Compound; Space group; Theory; Result
CaInO₆I; P312; GAM; "cell volume 127.4 Å³; number of formula units Z 1; volume per atom 14.15 Å³"
PbCdI₄; I4₁/a; r²SCAN+rVV10; cell volume (Z = 4) 932.6 Å³
scandium nitride; P6₃/mmc; SCAN; cell volume (Z = 2) 53.39 Å³
Ga₂Al₄N₃P₃; P3m1; GAM; "cell volume 186.3 Å³; number of formula units Z 1"
In₂GaAsSb₂; P3m1; r²SCAN+SOC; cell volume (12 atoms) 370.0 Å³
2H-molybdenum ditelluride; -; r²SCAN+rVV10; cell volume (6 atoms) 154.1 Å³
B-niobium pentoxide; -; PBE+D3(BJ); "cell volume 338.6 Å³; number of atoms in the cell 28"
MoZn₃; P6₃/mmc; r2SCAN meta-GGA; "cell volume (16 atoms) 224.6 Å³; volume per atom 14.04 Å³"